DFT results

1. Ag1 Cr3 O8 (C2/m, No. 12): a learned potential, on slabs that it relaxed and DFT didn't average surface energy of the equilibrium crystal shape from slabs relaxed with a machine-learned potential rather than DFT 0.57 J m-2, relative area of the predominant {hkl} family on the equilibrium crystal shape (ECS), from MLIP-optimized slabs without DFT reoptimization 42 %, flatness of the equilibrium crystal shape from slabs relaxed with a machine-learning potential rather than DFT 1.59, Wulff shape elongation (MLIP-relaxed slabs, no DFT relaxation) 1.12, sphericity of the equilibrium crystal shape from slabs relaxed with a machine-learning potential rather than DFT 0.874